First-principles data

Task: estimate the r2SCAN meta-GGA result for Ba2InOsO6 [#225].
Answer: largest spin moment within a sphere 1.36 μB

Task: estimate the r2SCAN+rVV10 result for TiSn2O6 [#136].
Answer: shear modulus 104 GPa and Young's modulus 270 GPa

Q: What does r2SCAN meta-GGA give for LaY2GaC [#123] (remark: metallic, and in good metals electrons carry most of the heat)?
A: The bulk over shear modulus is 1.31, the longitudinal sound speed is 5.19 km/s, the transverse sound speed is 3.20 km/s, the mean sound speed is 3.53 km/s, the Debye temperature is 361 K and the minimum lattice thermal conductivity is 0.76 W/(m K).

Task: estimate the r2SCAN meta-GGA result for WIrPt [#44].
Answer: reflectance (450 nm) 61 %, reflectance (550 nm) 59 %, reflectance (633 nm) 58 % and reflectance (650 nm) 58 %

Task: estimate the r2SCAN meta-GGA result for Sr2Pd4ZnAs3 [#115].
Answer: interband ε2 (0.5 eV) 59, interband ε2 (0.75 eV) 29, interband ε2 (1 eV) 22, interband ε2 (1.25 eV) 19, interband ε2 (1.5 eV) 19 and interband ε2 (2 eV) 11

Task: estimate the MACE-MPA-0 (machine-learned potential) result for CuAgZnSiSTe3 [#1] (-0.8% (001) biaxial strain) (remark: without LO-TO splitting).
Answer: highest zone-center phonon frequency 382 cm-1

Q: What does r2SCAN meta-GGA give for CaLa3Au4 [#139]?
A: The interband ε2 (0.5 eV) is 61, the interband ε2 (0.75 eV) is 37, the interband ε2 (1 eV) is 24, the interband ε2 (1.25 eV) is 15, the interband ε2 (1.5 eV) is 14 and the interband ε2 (2 eV) is 14.

Task: estimate the HSE06 hybrid DFT result for a neutral zinc monovacancy (V_{Zn}) (4-fold site) in Ba2Au4Zn3Ga [#115] (30-atom supercell, referenced to the pure elements) (remark: doubtful: it includes the strain energy of another functional's geometry).
Answer: formation energy 0.65 eV